Calculated properties

r2SCAN+rVV10 predicts that monoclinic BSe (boron monoselenide) (space group No. 12) has a total spin moment of 0.00 μB/formula unit.
PBE gives LiAlSiO4 (space group Pc) a net magnetic moment of 0.00 μB per formula unit.
PBE+U gives trigonal gadolinium ruthenium arsenide (Gd2Ru12As7) (space group No. 147) (remark: another spin order may be lower) a total spin moment of 14.1 μB/formula unit.
r2SCAN gives orthorhombic yttrium mercury selenide (Y3HgSe2) (space group No. 71) a net magnetic moment of 0.00 μB per formula unit.
r2SCAN+rVV10 gives PbAlI5 (space group P4/n) a total spin moment per formula unit of 0.00 μB.
optB86b-vdW gives rhombohedral SbSiTe3 (space group No. 148) a total magnetic moment of 0.00 μB per formula unit.
r2SCAN+rVV10 predicts that tetragonal strontium iron selenide (SrFe2Se4) (space group No. 87) has a magnetic moment per formula unit of 0.00 μB.
r2SCAN gives trigonal sodium titanium nitride (Na3Ti8N12) (space group No. 164) a total spin moment per formula unit of 0.00 μB.